According to HSE, Si substituting for Al complexed with a vacant N site in w-aluminum nitride (remark: Si_Al–v_N(-4) may not be converged) has a transition level ε(3−/4−) measured from the VBM of 5.50 eV and a transition level ε(3−/4−) measured down from the CBM of 0.10 eV. At the r²SCAN level, Y2CuSn (P21/m) shows an E_f of -0.58 eV per atom.